Computed values

Q: What does DFT-r2SCAN give for CdPb4S5 (No. 87)?
A: The cell volume V (20 atoms) is 509.8 Å³.

Q: What does DFT-PBE give for LaCuSb2 (P4/nmm)?
A: The unit cell volume (8 atoms) is 201.6 Å³ and the volume per atom is 25.20 Å³.